DFT results

TlCu6Pd25S14 (Cm), (001) surface | RPBE | adsorption energy of H by RPBE -0.27 eV
Li3Pd3Be2 (P-62m), (10-10) facet | RPBE | adsorption energy of H by RPBE -0.28 eV | adsorption energy of S by RPBE -2.26 eV | adsorption energy of H less that of S by RPBE 1.98 eV
FeCoP (Pnma), (0 0 1) facet, slab: large | RPBE | adsorption energy of H by RPBE -0.177 eV